DFT results

At the derived from harmonic phonons (r2SCAN+U, with PBEsol+U's Born charges) level, Na2UF6 (P-3) shows a harmonic volumetric heat capacity at 298 K (r2SCAN+U) of 2.88 MJ/(m³·K).